Simulation summary

Calculations on MgMn2(PO4)2 [No. 2] with r2SCAN+U yield a constant-volume specific heat (Cv, 298 K) of 0.672 J g⁻¹ K⁻¹.

Calculations on NiCu3 [No. 47] with r2SCAN yield a temperature coefficient of resistance (TCR) at room temperature of 0.37 % per K, an electrical resistivity at 77 K of 0.36 μΩ-cm, a resistivity of a 8 nm nanowire along the most favorable of the three axes at room temperature of 12 μΩ-cm, a current-weighted electron mean free path at room temperature of 31 nm, a Drude relaxation time at room temperature of 46 fs and an electronic contribution to the thermal conductivity at room temperature (Wiedemann–Franz law) of 250 W m⁻¹ K⁻¹.

Calculations on LaCeIr2Ga6 [No. 38] (+2% biaxial strain in the (001) plane) with r2SCAN yield a D(E) averaged from about 0.2 eV below to about 0.2 eV above EF of 0.925 states/eV per atom, a strain energy Es of 4.300 meV atom⁻¹ and a mean in-plane stress (negative in compression) of 1.687 GPa.

With r2SCAN, we obtain for VCr2Mn [No. 71] (remark: The state that began with all its spins parallel has lost its moments, and lies 205 meV per spin above this order in r2SCAN, which is far less than parallel spins do in the model. So its spins don't follow the model, and none of these values can be relied on) an average spin moment per V atom including induced moments of 2.16 Bohr magnetons, an average spin moment per Cr atom including induced moments of 2.64 Bohr magnetons and an average spin moment per Mn atom including induced moments of 2.95 Bohr magnetons.

Calculations on Pt3CrTe8 [No. 12] with r2SCAN+rVV10 yield a calculated band gap including spin-orbit coupling of 0.00 eV.

Calculations on Mg6RhBi2 [Immm] with r2SCAN+rVV10 yield a reflectance dip wavelength of 690 nm and a reflectivity at the bottom of the spectral dip of 34 %.

With an optimally tuned hybrid (PBE-based, with a spin-orbit correction), we obtain for NaAg4F5 [No. 87] a calculated band gap indirectness (E_dir − Eg) from the optimally tuned hybrid of 0.05 eV.

Calculations on ScZrRuCu [No. 216] with r2SCAN yield an ε′(633 nm) of -1.1 and an imaginary part of the relative permittivity at 633 nm of 18.

With r2SCAN, we obtain for Ca2CdSe3 [No. 71] a lowest q = 0 optical phonon frequency ν_opt (minus sign if imaginary) of -65.47 cm-1.

Calculations on Al2Si8C9O [No. 156] with r2SCAN+rVV10 yield a volume of 10.4 A^3/atom.

Calculations on Ni3Ag5 [Cmmm] with r2SCAN yield a net spin moment of 0.00 μ_B/atom.

With MVS, we obtain for MgMo5Se8 [No. 216] (remark: doubtful: the gap is so narrow that the bands may be inverted) an orientationally averaged effective hole mass (harmonic average) of 2.080 m_0.

Calculations on NbCoRuGa [No. 216] with r2SCAN yield an electronic DOS at the Fermi energy of 0.36 per eV per atom.

With r2SCAN+rVV10, we obtain for NiMn2Te2 [No. 72] an effective mass of holes in the c direction of 0.39 m_0, an effective hole mass parallel to a of 0.40 m_0 and a hole mass along the b-axis of 1.2 m_0.

Calculations on AuIn2Se [No. 36] with r2SCAN+rVV10 yield a reflectance dip wavelength of 610 nm and a reflectivity at the bottom of the spectral dip of 49 %.

Calculations on molybdenum mononitride [No. 139] (on the lattice of CrN) with PBEsol yield a mean nearest-neighbour (NN) spacing of 2.029 Å and an average distance from the Mo site to its 6 nearest neighbors of 2.035 Å.